Simulation summary

LaGaTe2 [R-3m] by HSEsol → magnetic moment 0.00 μB per formula unit
Gd₈Si₄O₁₉ [P1] by r²SCAN (remark: the magnetic order is undecided) → total spin moment per formula unit 0.00 μB
Sc₂Ir₃Al [P-3m1] by r²SCAN → total magnetic moment 0.00 μB per formula unit
Bi₃SbTe₂ [C2/c] by r2SCAN+rVV10 → net magnetic moment 0.00 μB per formula unit